Simulation summary

formula & space group & system & method & remark & result & lab value \\
\hline
trigonal indium(III) sulfide & - & - & r2SCAN with spin–orbit coupling & - & spin splitting of the valence band 0.00 meV; coefficient α of the SOC-induced valence-band spin splitting 0.00 eV Å; CB spin splitting 0.00 meV; conduction band spin splitting parameter αc 0.00 eV Å & - \\
tetragonal MgScZr2N4 & P4/mmm, No. 123 & - & DFT-r2SCAN & - & E_form -1.86 eV atom⁻¹ & - \\
ScMn2 & Fd-3m & - & MACE-MPA-0 (machine-learned potential) & - & lowest optical-branch frequency at the BZ center (negative for an imaginary mode) 94.37 cm⁻¹ & - \\
Na2Fe(AsO4)(CO3) & P21/m & - & r2SCAN+U & - & cell volume per atom 13.2 Å³ per atom & - \\
rhombohedral Au4ZrO4 & R-3m, No. 166 & - & DFT-r2SCAN & - & cell volume per atom 14.4 Å³ per atom & - \\
amorphous Hf74La26 oxynitride with 27% N & - & - & r2SCAN+rVV10 & a learned potential made the glass & Cahill minimum lattice thermal conductivity at 300 K 0.80 W/(m K); high-temperature minimum thermal conductivity (Cahill model) 0.87 W/(m K); longitudinal speed of sound 4.48 km/s; transverse sound velocity 2.29 km/s & - \\
TiW7 & R-3m & - & DFT-r2SCAN & - & partial DOS of Ti 3d states at EF per eV and Ti atom 0.39; partial DOS of W 5d states at EF per eV and W atom 0.24 & - \\
rhombohedral Mg4CuAu2 & R-3m, No. 166 & - & DFT-r2SCAN & - & principal component of the electric field gradient at the copper site 0.40 ×10²¹ V/m²; EFG asymmetry parameter η at the Cu site 0.00; magnitude of the Cu quadrupole coupling constant 2.12 MHz; highest Cu NQR frequency 1.06 MHz & - \\
CrVO4-type ferric phosphate & - & P 2p3/2 photoelectron line & r2SCAN+U & - & BE relative to the VBM 132.64 eV & - \\
monoclinic Ba5Sr2Ca4 & C2/m, No. 12 & - & DFT-r2SCAN & - & atomisation energy per atom 1.94 eV atom⁻¹; theoretical density 2.73 g/cm3 & - \\
monoclinic NiGa2TeO6 & C2/c, No. 15 & - & r2SCAN+U & - & stiffness coefficient c46 4.5 GPa & - \\
rhombohedral Zn3InGaO6 & R3m, No. 160 & Zn monovacancy, site 3a at 0 0 0.12, in the growth that favours it most & r2SCAN with HSE06 band edges & - & defect formation energy ΔHD,q (q = -2, EF = EV) 6.86 eV & - \\
monoclinic Ta2Te3 & C2/m, No. 12 & - & r2SCAN+rVV10 & - & G 26.0 GPa; tensile modulus 64.9 GPa; Poisson coefficient 0.25; theoretical density 9.34 g/cm3; bulk modulus 34.8 GPa; universal anisotropy factor AU 5.9 & - \\
CaGa2O4 & Pna21 & - & HSE06+D3 & - & static k value 11.3 & CaGa2O4 (phase not stated): static permittivity 10.6 (ceramic, at microwave frequency, sintered at 1275 C) \\
rhombohedral ordered PbZr0.5Ti0.5O3 & R3m, No. 160 & Cl substituting for O, site 9b at 0.17 0.83 0.29, in the growth that favours it most & r2SCAN with HSE06 band edges & further charges may be stable & defect formation energy ΔHD,q (q = +1, EF = EV) 0.09 eV & - \\
trigonal BaMg2P2 & P-3m1, No. 164 & - & r2SCAN+rVV10 and r2SCAN & - & Froehlich coupling parameter of the electron polaron 0.967; electron-polaron binding energy Eb 35 meV; conduction-band polaron mass 0.51 mₑ; hole Fröhlich coupling constant 1.11; hole polaron stabilization energy 40 meV; effective mass of the hole polaron 0.81 mₑ & - \\
rhombohedral Sc2Ir3Sn2 & R3m, No. 160 & neutral Sc antisite on the Sn site (7-fold site), 28-atom cell, from the pure elements & SevenNet-0 (machine-learned potential) & - & formation energy -1.10 eV & - \\
triclinic C10H17AuCuN6O & P-1, No. 2 & - & r2SCAN+rVV10 & - & magnetic moment per atom 0.00 Bohr magnetons per atom & - \\
tetragonal ErTiSi & P4/nmm, No. 129 & - & DFT-r2SCAN & - & net magnetisation without the 4f contribution 0.48 μB per formula unit; non-4f contribution to the magnetisation 0.093 T; percentage spin polarisation at EF without 4f moments -29 & - \\
triclinic MgGeF4 & P1, No. 1 & two-dimensional (2D) nanosheet, 1 layer & rVV10 & - & cleavage energy Ecl 0.43 J m⁻² & - \\
LiAg2SbSe4 & I-4 & - & r2SCAN+rVV10 & - & energy above the hull (EAH) 41 meV/atom; atomisation energy per atom 3.07 eV atom⁻¹; theoretical density 5.24 g/cm3; formation enthalpy with spin-orbit coupling -0.369 eV atom⁻¹ & - \\
tetragonal TbBi2O4Br & P4/mmm, No. 123 & Bi monovacancy, in the growth that favours it most & r2SCAN with HSE06 band edges & further charges may be stable & defect formation energy ΔHD,q (q = +3, EF = EV) 2.98 eV; defect formation energy ΔHD,q (q = +2, EF = EV) 2.84 eV; defect formation energy ΔHD,q (q = +1, EF = EV) 3.42 eV; defect formation energy ΔHD,q (q = 0, EF = EV) 4.34 eV; defect formation energy ΔHD,q (q = -1, EF = EV) 5.60 eV; defect formation energy ΔHD,q (q = -3, EF = EV) 7.00 eV & - \\
monoclinic BeGeAsP & Cc, No. 9 & p-type carriers & HSE06 with spin–orbit coupling & - & maximum PF/τ at 300 K with a Seebeck coefficient of at least 100 μV/K in magnitude 7.3 ×10¹⁰ W/(m K² s); maximum PF/τ at 600 K with a Seebeck coefficient of at least 100 μV/K in magnitude 31 ×10¹⁰ W/(m K² s) & - \\
rhombohedral Ag3MnF8 & R-3, No. 148 & - & r2SCAN+U & - & Mn–F nearest-neighbor distance 1.83 angstrom; Ag–F nearest-neighbor distance 2.16 angstrom & - \\
film of WSe2(0001) on SrS2(112) & - & - & r2SCAN+rVV10 & - & work of separation 0.402 J m⁻²; shortest nearest-neighbor distance across the interface 3.08 angstrom; interfacial dipole shift 0.107 eV & - \\
monoclinic bismuth dioxide & C2/c, No. 15 & - & PET-OMat-S (machine-learned potential) & - & lowest optical-branch frequency at the BZ center (negative for an imaginary mode) 50.40 cm⁻¹ & - \\
monoclinic Rb2Cr2SnSe6 & C2/m, No. 12 & - & r2SCAN+rVV10 & - & n-type DOS effective mass 2.4 mₑ; NC (300 K) 9.6e+19 cm^-3; energy difference from the first conduction band to the next with the same spin 0.00 eV; valence-band hole effective mass 1.0 mₑ; valence band DOS mass 2.6 mₑ; effective valence band density of states (300 K) 1.1e+20 cm^-3 & - \\
cubic molybdenum antimonide & Im-3m, No. 229 & - & vdW-DF2 & - & magnetic moment per atom 0.00 Bohr magnetons per atom & - \\
crystalline Nb3Hf on a-ZrO2 & - & - & DFT-r2SCAN & a learned potential made the glass; this method failed its lab check & effective work function 3.765 eV & - \\
hexagonal Sc3CoAl3Si2 & P-62m, No. 189 & - & DFT-r2SCAN & - & n(Si 3p) per atom summed over filled states 3.2; EF-referenced center of mass of the occupied Si 3p partial DOS -3.32 eV & - \\
hafnia & - & migration of the Ni interstitial, polar orthorhombic, q = +2, unpaired electrons: 2 & RPA+ on HSE06's orbitals & this method missed its lab check & energy barrier to migration along [0 0 1] 2.34 eV & - \\
tetragonal CuAl3As2Se2 & P-4m2, No. 115 & - & strained cells' levels (r2SCAN, without spin-orbit coupling) & - & conduction-band deformation potential 2.0 eV & - \\